Computed values

| Crystal | Symmetry | Method | Result |
|---|---|---|---|
| P-3m1 Ge<sub>2</sub>Sb<sub>2</sub>Te<sub>5</sub>(0001)/P-3m1 CaMg<sub>2</sub>N<sub>2</sub>(0001) | - | r2SCAN+rVV10 with HSE06 band edges | ΔE<sub>v</sub> (Ge<sub>2</sub>Sb<sub>2</sub>Te<sub>5</sub> relative to CaMg<sub>2</sub>N<sub>2</sub>) 0.14 eV; ΔE<sub>c</sub> (Ge<sub>2</sub>Sb<sub>2</sub>Te<sub>5</sub> relative to CaMg<sub>2</sub>N<sub>2</sub>) -2.83 eV |
| Mg3Fe4V6O24 | P-1 | r2SCAN+U | stiffness coefficient c<sub>11</sub> 219 GPa; stiffness coefficient c<sub>12</sub> 67.8 GPa; stiffness coefficient c<sub>13</sub> 68.6 GPa; stiffness coefficient c<sub>22</sub> 158 GPa; stiffness coefficient c<sub>23</sub> 61.3 GPa; stiffness coefficient c<sub>33</sub> 135 GPa |